1. tetragonal MnZn2 (space group P4/mmm, #123): TM (remark: not the ground state) magnetic moment 2.90 μB/formula unit